{"compound": "schuetteite (Hg3O2(SO4))", "space_group": "P31", "method": "r²SCAN", "CBM effective mass [m_0]": 0.38}